Simulation summary

A neutral rhodium interstitial in LaRh₂CoGa₄ intermetallic (R3̄m) (supercell size: 32 atoms, reference: pure elements) was studied in PBEsol, where its defect formation energy equals 0.51 eV. Within r²SCAN, a neutral germanium monovacancy in strontium cobalt germanide SrCo₂Ge₂ (I4/mmm) (under germanium-rich conditions) is found to have a defect formation energy of 2.93 eV. Within r²SCAN, a neutral Ti vacancy in Sc5TiCu6 (Immm) (Ti-rich) (remark: ends as Cu on Ti's site beside a vacancy of Cu) is found to have a defect formation energy of 1.33 eV. A neutral O vacancy (1-fold site) in KInW2O8 (P-3m1) (36-atom cell, from the pure elements) was studied in HSE06 (remark: doubtful: it includes the strain energy of another functional's geometry), where its defect formation energy equals 4.63 eV. Within HSE06, a neutral oxygen monovacancy in bismuth niobium oxide BiNbO₄ (I4₁/a) (supercell size: 24 atoms, reference: pure elements) (remark: doubtful: it includes the strain energy of another functional's geometry) is found to have a defect formation energy of 4.92 eV. Within r²SCAN, a neutral yttrium-on-scandium antisite in yttrium scandium gallium nitride Y₂ScGaN₄ (C2/m) (supercell size: 32 atoms, reference: pure elements) is found to have a defect formation energy of 0.68 eV. Within MACE-MPA-0 (machine-learned potential), a neutral S-on-Pb antisite (next to 6 Se) in Pb6SSe4Te (P1) (36-atom cell, from the pure elements) is found to have a defect formation energy of 2.14 eV. Neutral hydrogen in an interstitial position in Ti₄Nb₃Pt₂ intermetallic (P3̄m1) (supercell size: 36 atoms, reference: pure elements) was studied in r²SCAN, where its defect formation energy equals -0.30 eV. A neutral oxygen monovacancy (site 2 of 6) in B₂Cd₃O₆ (P1̄) (supercell size: 44 atoms, reference: pure elements) was studied in MACE-MPA-0 (machine-learned potential), where its defect formation energy equals 4.41 eV. Within PET-OMAD-S (machine-learned potential), a neutral indium-on-magnesium antisite (site 3 of 5) in Mg₁₄InBi intermetallic (P4/mmm) (supercell size: 32 atoms, reference: pure elements) is found to have a defect formation energy of -0.01 eV. Within PBEsol, neutral oxygen in an interstitial position in Ta₂Rh₃ intermetallic (Fdd2) (30-atom host supercell, Rh-rich regime) is found to have a defect formation energy of -1.53 eV. A neutral V vacancy (site 1 of 3) in TiV3In2C2 (P3m1) (32-atom cell, from the pure elements) was studied in HSE06 (remark: doubtful: it includes the strain energy of another functional's geometry), where its defect formation energy equals 3.13 eV. A neutral boron monovacancy in yttrium tungsten boride YWB₄ (Pbam) (4h site at (0.11, 0.55, 0.5), B-rich conditions) was studied in r²SCAN, where its defect formation energy equals 2.87 eV. A neutral zinc-on-tantalum antisite in Ta₂MoZn intermetallic (P4/mmm) (supercell size: 32 atoms, reference: pure elements) was studied in r2SCAN+SOC (remark: doubtful: it includes the strain energy of another functional's geometry), where its defect formation energy equals 1.14 eV. Within HSE06, a neutral cadmium-on-zinc antisite in magnesium cadmium zinc oxide Mg₄CdZnO₆ (C2/m) (supercell size: 48 atoms, reference: pure elements) (remark: doubtful: it includes the strain energy of another functional's geometry) is found to have a defect formation energy of 0.98 eV. Within r²SCAN, a neutral oxygen monovacancy in scandium zirconium oxide Sc₂Zr₈O₁₉ (P4̄m2) (under oxygen-rich conditions) is found to have a defect formation energy of 3.80 eV.